NbCr in Pm-3m was studied in DFT-r2SCAN, where its unit cell volume (Z = 1) equals 29.32 Å³ and its volume per atom equals 14.66 Å³.

Within DFT-r2SCAN, wurtzite gallium monoarsenide in P6$_3$mc is found to have a unit cell volume of 90.99 Å³ and a number of formula units Z of 2.

Within r2SCANh, beryllium titanate in R-3 is found to have a conventional cell volume (hexagonal axes, 30 atoms) of 286.5 Å³.

zinc monoselenide in P3m1 was studied in DFT-PBE, where its unit cell volume (16 atoms) equals 375.8 Å³.